DFT results

| Compound | Symmetry | Case | Method | Volume [A^3/atom] |
|---|---|---|---|---|
| PbTi3O7 | No. 148 | - | r2SCAN | 13.9 |
| BaCa5Sr2Ta4O18 | No. 174 | - | PBEsol | 14.8 |
| La2ZrIr4Ga3 | No. 115 | - | r2SCAN | 19.8 |
| GdHgGa | No. 194 | - | r2SCAN | 22.6 |
| Ga3BP4 | No. 115 | +1.5% biaxial strain parallel to (001) | OFR2 | 18.1 |
| Cs2InAs | No. 38 | - | r2SCAN | 44.3 |
| Zn6As5 | No. 167 | - | r2SCAN | 19.2 |
| Li2Mg2NiIrSn2 | P-4m2 | - | r2SCAN | 15.8 |